| Compound | Symmetry | Theory | Result |
|---|---|---|---|
| GeS2 (germanium disulphide) | I-42d | the study of doping limits (r2SCAN, against HSE06's band edges) | n-type doping limit below the CBM 0.52 eV; E_pin(p-type) − E_VBM 0.17 eV |
| (H3O)Fe(H5O2)F5·2H2O | Pc | r2SCAN+U+rVV10 | energy separation to the next valence band of the same spin 0.00 eV |